Computed values

- CaMg4Ag [Pmma]: r2SCAN free-carrier plasma energy without interband screening 5.08 eV, minimum unscreened ħω_p over polarizations 4.00 eV, lowest plasmon energy 9.76 eV, negative of the ratio of the real to the imaginary part of the permittivity at 633 nm 1.2, percentage of solar radiation absorbed by an opaque slab 21 %, visible light transmittance of a 10 nm film 27 %
- LaYZnAl [F-43m]: r2SCAN free-carrier plasma energy without interband screening 3.24 eV, lowest plasmon energy 12.28 eV, percentage of solar radiation absorbed by an opaque slab 43 %, visible light transmittance of a 10 nm film 19 %, mean imaginary part of the interband dielectric function from 800 to 2500 nm 27
- Sr2CuAuAl4 [Amm2]: r2SCAN free-carrier plasma energy without interband screening 4.38 eV, minimum unscreened ħω_p over polarizations 3.80 eV, lowest plasmon energy 11.64 eV, percentage of solar radiation absorbed by an opaque slab 43 %, visible light transmittance of a 10 nm film 29 %, spectral width of the hyperbolic regime 0.00 eV
- Ti3Nb2Rh [Cmmm]: r2SCAN free-carrier plasma energy without interband screening 4.05 eV, minimum unscreened ħω_p over polarizations 3.83 eV, lowest plasmon energy 10.32 eV, negative of the ratio of the real to the imaginary part of the permittivity at 633 nm 0.15, percentage of solar radiation absorbed by an opaque slab 34 %, visible light transmittance of a 10 nm film 16 %
- Y3Ni2Zn4 [C2/m]: r2SCAN free-carrier plasma energy without interband screening 4.47 eV, minimum unscreened ħω_p over polarizations 3.91 eV, lowest plasmon energy 13.08 eV, negative of the ratio of the real to the imaginary part of the permittivity at 633 nm 0.65, percentage of solar radiation absorbed by an opaque slab 32 %, visible light transmittance of a 10 nm film 32 %
- ZrRh2Si2 [I4/mmm]: r2SCAN free-carrier plasma energy without interband screening 5.26 eV, minimum unscreened ħω_p over polarizations 4.41 eV, lowest plasmon energy 17.89 eV, negative of the ratio of the real to the imaginary part of the permittivity at 633 nm 0.05, percentage of solar radiation absorbed by an opaque slab 42 %, visible light transmittance of a 10 nm film 27 %
- CaNi2P2 [P4/nmm]: r2SCAN free-carrier plasma energy without interband screening 4.22 eV, minimum unscreened ħω_p over polarizations 3.22 eV, lowest plasmon energy 18.21 eV, negative of the ratio of the real to the imaginary part of the permittivity at 633 nm 0.43, percentage of solar radiation absorbed by an opaque slab 42 %, visible light transmittance of a 10 nm film 44 %
- SrPdAs2 [Cmcm]: r2SCAN free-carrier plasma energy without interband screening 4.47 eV, minimum unscreened ħω_p over polarizations 2.47 eV, lowest plasmon energy 12.61 eV, negative of the ratio of the real to the imaginary part of the permittivity at 633 nm 0.43, percentage of solar radiation absorbed by an opaque slab 43 %, visible light transmittance of a 10 nm film 49 %